CaTiIr (P4/nmm, no. 129) | PBEsol | volume of the unit cell (Z = 2): 129.1 Å³ | volume per atom: 21.52 Å³
AgTaOCl4 (C2/m, no. 12) | r2SCAN+rVV10 | volume of the unit cell (Z = 2): 311.9 Å³
GeTe2 (I4/mcm, no. 140) | rMS-RPBEl | volume of the unit cell (Z = 4): 324.9 Å³ | volume per atom: 27.08 Å³
Ti4TaAg3Al2 (P4mm, no. 99) | PBEsol | volume of the unit cell: 161.7 Å³ | number of atoms in the cell: 10
Hf2Ta2C3 (I4/mmm, no. 139) | SevenNet-0 (machine-learned potential) | volume of the unit cell: 186.2 Å³ | number of formula units Z: 2
LaCuGa6 (P4/mmm) | r2SCAN+SOC | volume of the unit cell: 148.4 Å³ | number of atoms in the cell: 8 | volume per atom: 18.55 Å³
CdSbP (R3m, no. 160) | PBEsol | volume of the unit cell (hexagonal axes): 204.3 Å³ | number of atoms in the cell: 9
TiSn3Sb5 (Pma2, no. 28) | r2SCAN+rVV10 | volume of the unit cell: 1922 Å³ | number of formula units Z: 8
AgInSeS (I212121, no. 24) | r2SCAN | volume of the unit cell: 419.7 Å³ | number of formula units Z: 4
Ni5Ag3In4 (P3m1, no. 156) | PBEsol | volume of the unit cell: 181.5 Å³ | number of formula units Z: 1
ZnBe4(CN2)5 (I-4, no. 82) | r2SCANh | volume of the unit cell: 399.6 Å³ | number of atoms in the cell: 40
Be2Al8SiO16 (R3m, no. 160) | r2SCAN | volume of the unit cell (hexagonal axes, 81 atoms): 703.1 Å³ | volume per atom: 8.680 Å³
Ba2HfMoO6 (P4/mmm, no. 123) | r2SCAN+U | volume of the unit cell: 140.8 Å³ | number of atoms in the cell: 10 | volume per atom: 14.08 Å³
CsTlF3 (Fm-3m, no. 225) | LDA | volume of the unit cell (40 atoms): 806.0 Å³
Na2SO4 (C2, no. 5) | HSE06 | volume of the unit cell (Z = 2): 195.7 Å³
Au2InSn2Si3 (R-3m, no. 166) | r2SCAN | volume of the unit cell (hexagonal axes, 48 atoms): 1111 Å³ | volume per atom: 23.14 Å³
ScZrZn2 (P4/mmm) | PBEsol | volume of the unit cell: 71.42 Å³ | number of formula units Z: 1
olivine-type Cd2GeO4 (Pnma) | PBE+D3 | volume of the unit cell: 391.7 Å³ | number of formula units Z: 4
Ta5Co (Cmmm, no. 65) | r2SCAN+rVV10 | volume of the unit cell (Z = 2): 198.3 Å³ | volume per atom: 16.52 Å³
CsLiSe (P-6m2, no. 187) | PBEsol | volume of the unit cell (Z = 1): 89.51 Å³
γ''-NbNi3 | r2SCAN | volume of the unit cell (8 atoms): 96.40 Å³
Au2In (P63/mmc, no. 194) | PBE | volume of the unit cell (6 atoms): 118.2 Å³
Zr2CuGe4 (Cmcm, no. 63) | r2SCAN | volume of the unit cell: 482.2 Å³ | number of formula units Z: 4 | volume per atom: 17.22 Å³
BaGeTeO6 (P312, no. 149) | HSE06 | volume of the unit cell (9 atoms): 131.6 Å³